monoclinic SrCuP2O7 [No. 14] by r2SCAN+U → energy above the convex hull 0.0 meV atom⁻¹, ρ 3.95 g/cm^3
rhombohedral Cu3VSeS3 [No. 160] by DFT (r2SCAN) → energy above the convex hull 0.0 meV atom⁻¹, E_coh 4.15 eV atom⁻¹, ρ 4.33 g/cm^3
rhombohedral KBe2PuCl8 [No. 148] by r2SCAN+rVV10 → energy above the convex hull 53 meV atom⁻¹, E_coh 3.95 eV atom⁻¹, ρ 3.34 g/cm^3, formation enthalpy with spin-orbit coupling -2.030 eV atom⁻¹
orthorhombic KV(HPO3)2 [No. 36] by r2SCAN+U → energy above the convex hull 0.0 meV atom⁻¹, ρ 2.75 g/cm^3
rhombohedral AgAsF6 [No. 148] by DFT (r2SCAN) → energy above the convex hull 0.0 meV atom⁻¹, E_coh 3.46 eV atom⁻¹, ρ 4.40 g/cm^3
rhombohedral K3Ce3NpS8 [No. 166] by r2SCAN+rVV10 → energy above the convex hull 26 meV atom⁻¹, E_coh 5.09 eV atom⁻¹, ρ 3.89 g/cm^3
rhombohedral RbPrIn2Br6 [No. 146] by r2SCAN+rVV10 (remark: 4f levels left out) → energy above the convex hull 85 meV atom⁻¹, ρ 4.10 g/cm^3
CsLi2Ca2Br7 [I4/mmm] by r2SCAN+rVV10 → energy above the convex hull 18 meV atom⁻¹, E_coh 3.64 eV atom⁻¹, ρ 3.64 g/cm^3
monoclinic C8H4FNO2 [No. 14] by r2SCAN+rVV10 → energy above the convex hull 299 meV atom⁻¹, E_coh 5.47 eV atom⁻¹, ρ 1.69 g/cm^3
trigonal Ba3Sc2NpO9 [No. 164] by r2SCAN+U → energy above the convex hull 0.0 meV atom⁻¹, ρ 6.59 g/cm^3
Tl2NpCl6 [P21/c] by r2SCAN+U → energy above the convex hull 0.0 meV atom⁻¹, ρ 4.85 g/cm^3
cubic RaPo [No. 225] by r2SCAN+rVV10 → energy above the convex hull 0.0 meV atom⁻¹, E_coh 3.81 eV atom⁻¹, ρ 7.28 g/cm^3, formation enthalpy with spin-orbit coupling -1.666 eV atom⁻¹
triclinic LiTe2F9 [No. 2] by DFT (r2SCAN) → energy above the convex hull 10 meV atom⁻¹, E_coh 3.56 eV atom⁻¹, ρ 4.35 g/cm^3, formation enthalpy with spin-orbit coupling -2.380 eV atom⁻¹
orthorhombic NaCaAsO4 [No. 62] by DFT (r2SCAN) → energy above the convex hull 0.0 meV atom⁻¹, E_coh 4.79 eV atom⁻¹, ρ 3.37 g/cm^3
trigonal NaTlSO4 [No. 159] by DFT (r2SCAN) → energy above the convex hull 27 meV atom⁻¹, E_coh 4.14 eV atom⁻¹, ρ 4.42 g/cm^3, formation enthalpy with spin-orbit coupling -1.618 eV atom⁻¹
Ba8RhPt2 [C2/m] by r2SCAN+rVV10 → energy above the convex hull 91 meV atom⁻¹, E_coh 3.62 eV atom⁻¹, ρ 5.17 g/cm^3, formation enthalpy with spin-orbit coupling -0.330 eV atom⁻¹
triclinic KIn2TiBr6 [No. 2] by r2SCAN+U+rVV10 → energy above the convex hull 38 meV atom⁻¹, ρ 3.98 g/cm^3
triclinic C21H13N3O2 [No. 2] by r2SCAN+rVV10 → energy above the convex hull 254 meV atom⁻¹, E_coh 5.47 eV atom⁻¹, ρ 1.53 g/cm^3
triclinic Mg2Mn3O7 [No. 2] by r2SCAN+U → energy above the convex hull 51 meV atom⁻¹, ρ 4.23 g/cm^3
monoclinic MgMn3CrO8 [No. 8] by r2SCAN+U → energy above the convex hull 47 meV atom⁻¹, ρ 4.31 g/cm^3
trigonal Rb3YTa2O8 [No. 164] by DFT (r2SCAN) → energy above the convex hull 19 meV atom⁻¹, E_coh 6.11 eV atom⁻¹, ρ 5.28 g/cm^3, formation enthalpy with spin-orbit coupling -2.898 eV atom⁻¹
triclinic GdPSe3S [No. 2] by r2SCAN+rVV10 → energy above the convex hull 5 meV atom⁻¹, E_coh 4.21 eV atom⁻¹, ρ 4.85 g/cm^3
PbMgSnBr6 [P42nm] by r2SCAN+rVV10 → energy above the convex hull 71 meV atom⁻¹, E_coh 3.05 eV atom⁻¹, ρ 4.63 g/cm^3, formation enthalpy with spin-orbit coupling -1.091 eV atom⁻¹
monoclinic Y2MgMnO6 [No. 14] by r2SCAN+U → energy above the convex hull 0.0 meV atom⁻¹, ρ 5.39 g/cm^3